We ran rVV10 on Mo4SeTe7 (space group Pm) and found that its unit cell volume is 311.5 Å³, its number of formula units Z is 1 and its volume per atom is 25.96 Å³.

We ran B3LYP on dicopper tin trisulfide (space group Cc) and found that its unit cell volume is 516.2 Å³ and its number of atoms in the cell is 24.

We ran PET-OMat-S (machine-learned potential) on VRuCoPd (space group Pmmm) and found that its unit cell volume is 52.34 Å³ and its number of atoms in the cell is 4.

When Hf2ZnC (space group Cmcm) is calculated with PET-MAD-S 1.6 (machine-learned potential), the unit cell volume (Z = 4) is 246.2 Å³.

When CsNaPb2Br6 (space group P4/mmm) is calculated with DFT-PBE, the unit cell volume is 431.9 Å³ and the number of formula units Z is 1.

We ran DFT-PBEsol on TaNbCo4Al6 (space group I4/mmm) and found that its unit cell volume (24 atoms) is 309.9 Å³.

We ran OFR2 on Y3TaN4 (space group Cmmm) and found that its unit cell volume (16 atoms) is 208.8 Å³ and its volume per atom is 13.05 Å³.

We ran DFT (r2SCAN) on HfCrSi (space group Pnma) and found that its unit cell volume (12 atoms) is 190.0 Å³.

We ran r2SCAN+rVV10 on NiNb2Se6 (space group P-3m1) and found that its unit cell volume is 188.7 Å³ and its number of atoms in the cell is 9.

When Y3Ir7Si4 (space group C2/m) is calculated with DFT (r2SCAN), the unit cell volume (Z = 2) is 454.2 Å³ and the volume per atom is 16.22 Å³.

We ran N12 on TiNbPd14 (space group Cmmm) and found that its unit cell volume is 475.9 Å³ and its number of formula units Z is 2.

When Li5InO4 (space group P2/m) is calculated with r2SCAN+rVV10, the unit cell volume is 90.30 Å³, the number of formula units Z is 1 and the volume per atom is 9.030 Å³.

When double perovskite MgLa2TiO6 is calculated with PET-OMAD-S+D3(BJ) (machine-learned potential), the unit cell volume (Z = 2) is 242.3 Å³.

We ran DFT-PBEsol on wurtzite ZnSe (space group P63mc) and found that its unit cell volume is 89.24 Å³ and its number of atoms in the cell is 4.

We ran HSE06+D3 on Sb4Sc3BiSe6Te6 (space group Pm) and found that its unit cell volume (20 atoms) is 569.7 Å³.

When MgPbSn2Se4 (space group P2/m) is calculated with MACE-MPA-0 (machine-learned potential), the unit cell volume is 215.8 Å³ and the number of formula units Z is 1.

When Cu6Fe2GeS8 (space group P-4m2) is calculated with DFT (r2SCAN) (remark: not the ground state), the unit cell volume is 295.4 Å³ and the number of formula units Z is 1.

We ran DFT-PBE on MoWO5 (space group Amm2) and found that its unit cell volume (14 atoms) is 188.0 Å³.

We ran DFT (LDA) on Ba2Au2Sn (space group Immm) and found that its unit cell volume (Z = 2) is 282.8 Å³.

When Hf2W3CN4 (space group P3m1) is calculated with PET-OMat-S (machine-learned potential), the unit cell volume (10 atoms) is 109.7 Å³.

When NaCl-type hafnium carbide is calculated with DFT (LDA), the unit cell volume is 95.97 Å³, the number of atoms in the cell is 8 and the volume per atom is 12.00 Å³.

We ran DFT (r2SCAN) on cobalt pentlandite (Co9S8) and found that its unit cell volume (68 atoms) is 916.6 Å³.

When Sc3RuC4 (space group Immm) is calculated with DFT-PBEsol, the unit cell volume is 179.8 Å³ and the number of formula units Z is 2.

We ran PET-OMat-S (machine-learned potential) on CrFePtNi (space group P4mm) and found that its unit cell volume is 50.49 Å³, its number of atoms in the cell is 4 and its volume per atom is 12.62 Å³.

We ran DFT-PBEsol on PtCuF4 (space group Immm) and found that its unit cell volume is 156.3 Å³, its number of formula units Z is 2 and its volume per atom is 13.03 Å³.

We ran MS2 on Be2LaN2Cl (space group P-6m2) and found that its unit cell volume is 76.04 Å³ and its number of atoms in the cell is 6.

When Pb3Sn2S5 (space group C2/m) is calculated with hybrid DFT (HSE06), the unit cell volume is 514.1 Å³ and the number of atoms in the cell is 20.

When ScAl4BN6 (space group P3m1) is calculated with SevenNet-0 (machine-learned potential), the unit cell volume (Z = 1) is 125.4 Å³.

When ErNi6Ge4 (space group P-6m2) is calculated with DFT (r2SCAN), the unit cell volume is 146.8 Å³, the number of formula units Z is 1 and the volume per atom is 13.35 Å³.

When Cd4Ag (space group I4/m) is calculated with DFT-PBEsol, the unit cell volume (10 atoms) is 193.9 Å³.

When Cs2SiS3 (space group C2/m) is calculated with DFT (r2SCAN), the unit cell volume (24 atoms) is 809.5 Å³.

We ran PBE+U on skutterudite cobalt triarsenide (space group Im-3) and found that its unit cell volume is 564.8 Å³ and its number of formula units Z is 8.